formula; space group; method; remark; ω_max(Γ) [cm-1]
Al1 Mo7; P4/mmm; HSE06; without LO-TO splitting; 328
Nb1 Sn2 Te6; C2/m; rev-vdW-DF2; without LO-TO splitting; 179